Computed values

r²SCAN predicts that Ba2WO2N2 (space group No. 14) has a calculated density of 6.48 g/cc, an energy relative to competing phases of -39 meV atom⁻¹ and a cohesive energy per atom of 5.88 eV per atom.
r2SCAN+rVV10 predicts that a-Ge–Si–Te–Se (26 at.% Ge, 18 at.% Si, 19 at.% Te and 37 at.% Se) (remark: a learned potential made the glass) has a mass density (ρ) of 4.27 g/cc.
r²SCAN predicts that TaNb2C3 (space group No. 139) has a calculated density of 9.95 g/cc, an energy relative to competing phases of 11 meV atom⁻¹, a cohesive energy per atom of 7.94 eV per atom and a Fermi-level density of states of 0.28 per eV per atom.
r2SCAN+rVV10 predicts that SrGdBi (space group No. 139) has a calculated density of 7.26 g/cc, an energy relative to competing phases of 9 meV atom⁻¹, a cohesive energy per atom of 3.82 eV per atom and a Fermi-level density of states of 0.53 per eV per atom.
r2SCAN+rVV10 predicts that amorphous Ge28Te45S17Se10 (remark: a learned potential made the glass) has a mass density (ρ) of 4.69 g/cc.
GGA-PBEsol predicts that Mn2Co4AlGe (space group P4/mmm) (1 + 1 superlattice) has a calculated density of 8.249 g/cc, a mean nearest-neighbour distance of 2.438 Å, an a of 3.986 Å, a unit cell dimension c of 5.640 Å, an average bond length from Ge to its 8 closest atoms of 2.434 Å and an average bond length from Al to its 8 closest atoms of 2.449 Å.
r²SCAN gives Ba3Mg8Zn (space group No. 160) a calculated density of 2.97 g/cc.
r2SCAN+U gives CeAm2TaO6 (space group No. 14) a calculated density of 10.18 g/cc.
r²SCAN predicts that Ag2CdSiS4 (space group No. 7) has a calculated density of 4.51 g/cc, an energy relative to competing phases of -16 meV atom⁻¹ and a cohesive energy per atom of 3.49 eV per atom.
r²SCAN predicts that Zn8Al (space group No. 139) has a calculated density of 6.77 g/cc.
r²SCAN predicts that Ba2MoN3 (space group No. 2) has a calculated density of 5.83 g/cc and a cohesive energy per atom of 5.04 eV per atom.
r²SCAN gives KTe3O6F (space group No. 148) a calculated density of 4.89 g/cc, an energy relative to competing phases of -10 meV atom⁻¹ and a cohesive energy per atom of 3.74 eV per atom.